DFT results

Calculations on KTcCl4 (No. 8) with r2SCAN yield a density of 2.88 g/cm³, an energy above competing phases of 66 meV/atom and a cohesive energy of 3.43 eV/atom.
Measurements on SrThO3 (perovskite) find a density of 7.068 g/cm³ (from unit-cell volume). Calculations on SrThO3 (Pm-3m) with r2SCAN+rVV10 yield a density of 6.56 g/cm³, an energy above competing phases of 367 meV/atom and a cohesive energy of 6.78 eV/atom.
Calculations on NaNb2O4Br3 (No. 35) with r2SCAN+rVV10 yield a density of 4.42 g/cm³ and a cohesive energy of 5.27 eV/atom.
Experiment gives CdAs2 (I4122) a density of 5.88 g/cm³ (tetragonal). Calculations on CdAs2 (I4122) with r2SCAN yield a density of 5.71 g/cm³, an energy above competing phases of -31 meV/atom and a cohesive energy of 2.42 eV/atom.
Calculations on MnPdCl6 (No. 148) with PBE+U yield a density of 3.34 g/cm³.
With r2SCAN+rVV10, we obtain for (SBr3)(BBr4) (Pc) a density of 3.63 g/cm³, an energy above competing phases of 29 meV/atom and a cohesive energy of 2.44 eV/atom.
With r2SCAN, we obtain for K2ZnS2 (No. 72) a density of 2.63 g/cm³, an energy above competing phases of -48 meV/atom and a cohesive energy of 3.09 eV/atom.
Calculations on ZnTa4Te4S4 (No. 216) (ISPIN = 1) with PBE yield a density of 7.27 g/cm³ and a cohesive energy of 4.99 eV/atom.